Calculated properties

[rVV10] hexagonal WHfS2Te2 (P-6m2): cell volume = 146.0 Å³, number of atoms in the cell = 6
[r2SCAN+rVV10] hexagonal Sn3La5 (P63/mcm): cell volume (Z = 2) = 547.5 Å³
[GGA-PBE] rhombohedral rubidium hexafluorophosphate (R-3): cell volume (hexagonal axes, 24 atoms) = 401.5 Å³
[r2SCAN+rVV10] triclinic Ti3Ag3I14 (P1): cell volume = 746.0 Å³, number of formula units Z = 1, volume per atom = 37.30 Å³